First-principles data

KAu2 (Imma)
functional: HSE
calculated band gap: 0.00 eV

Nb5O12F (Pmma)
functional: r²SCAN
mean electron mass: 0.70 electron masses

Ca2LaPaN4 (P2/m)
functional: r²SCAN
electron mass (at 5° from [101]): 0.39 m_e
electron mass (along b): 0.52 m_e
electron mass (at 3° from [10−1]): 1.7 m_e

Rb3Pa2PuO9 (P-3m1)
functional: r2SCAN shifted to the HSE06 gap
refractive index at 589 nm (across c): 2.09
refractive index at 589 nm (along c): 2.10

ThP2S6 (P4_2/m), at 600 K
functional: r2SCAN+rVV10
median free path (heat carriers): 29 nm
median speed (heat carriers): 1.9 km/s
median lifetime (heat carriers): 13 ps

Sm2Si2O7 (P2_1/c)
functional: r²SCAN
electron density of states mass: 2.6 m_e
effective density of conduction states at 300 K: 1.1e+20 per cm³
distance to the next conduction band: 0.00 eV
hole mass: 4.1 m_e
hole density of states mass: 4.0 m_e
effective density of valence states at 300 K: 2e+20 per cm³

Cs2FeBrF6 (I4/mmm), +1.2% uniaxial strain along [110]
functional: LDA+U
volume: 18.4 Å³ per atom

CsSbPo2 (P2_1/c), Sr_Cs, in the growth that favours it most
functional: r2SCAN+rVV10 with HSE06 band edges
formation energy with Fermi level at valence band top (charge +1): 0.24 eV
formation energy with Fermi level at valence band top (charge 0): 0.98 eV
formation energy with Fermi level at valence band top (charge -1): 1.95 eV

NaErTi2O6(100) surface (Pmc2_1)
functional: r2SCAN+rVV10
surface energy: 1.26 J/m²

RbKNa2Br4 (P2/m)
functional: r2SCAN+rVV10
electrons per atom (filled shells, Rb 4p): 6.0
band centre from the valence band top (filled shells, Rb 4p): -8.81 eV
electrons per atom (filled shells, K 3p): 6.0
band centre from the valence band top (filled shells, K 3p): -11.68 eV
electrons per atom (filled shells, Br 4p): 5.8
band centre from the valence band top (filled shells, Br 4p): -0.67 eV

ordered Mg0.5Zn0.5O (P3m1), Li_Zn
functional: r2SCAN with HSE06 band edges
remark: further charges may be stable
transition level above valence band (0/-1): 1.01 eV
transition level below conduction band (0/-1): 2.53 eV

NbRe(110) surface (Cmmm)
functional: GGA-PBEsol
surface energy: 3.25 J/m²

tistarite (Ti2O3)
functional: r2SCAN+U
remark: in the listed cell's axes, as a mean over any domains of the calculated C2/c structure
elastic constant C11: 304 GPa
elastic constant C12: 151 GPa
elastic constant C13: 139 GPa
elastic constant C33: 218 GPa
elastic constant C44: 84.5 GPa
elastic constant C66: 76.5 GPa

Fe2CoPd (P-6m2)
functional: EAM (force field)
bulk modulus: 157 GPa

Sc5Ga2Ge (I4/mcm)
functional: r²SCAN
plasma frequency: 1.84 eV
rms Fermi velocity: 1.99 ×10⁵ m/s
resistivity times mean free path: 32.1 ×10⁻¹⁶ Ω m²
lowest plasma frequency: 1.77 eV
highest plasma frequency: 1.87 eV
resistivity times mean free path along best axis: 31.4 ×10⁻¹⁶ Ω m²

cubic ErAuSn(110) grown on cubic GaAs(110)
functional: r2SCAN+rVV10
work of separation: 1.43 J/m²
shortest distance across: 2.58 Å
interface dipole: -0.428 eV